Task: estimate the r2SCAN result for tetragonal TiSc2Mg2 in I4/mmm, tetragonal.
Answer: calculated band gap Eg 0.00 eV

Task: estimate the r2SCANh result for monoclinic FeCrSr4O6 in C2/m, monoclinic (uniaxial strain ε = +1.6% along [001]).
Answer: calculated band gap Eg 1.48 eV

Q: What does HSE06 give for monoclinic AgSb3S5 in C2/m, monoclinic?
A: The calculated band gap Eg is 0.68 eV.

Task: estimate the QSGW result for orthorhombic NaB15 in Imma, orthorhombic (at the HSE06 geometry).
Answer: calculated band gap Eg 1.00 eV

Task: estimate the r2SCAN result for Rb2Li3F5 in Ibam.
Answer: calculated band gap Eg 6.33 eV

Task: estimate the r2SCAN result for La2Bi7O14 in P1.
Answer: calculated band gap Eg 0.47 eV

Q: What does HSE06 give for WTa2Mo3 in Cmm2?
A: The calculated band gap Eg is 0.00 eV.

Task: estimate the HSE06 result for triclinic C8H14N4O6P2 in P-1, triclinic.
Answer: calculated band gap Eg 4.05 eV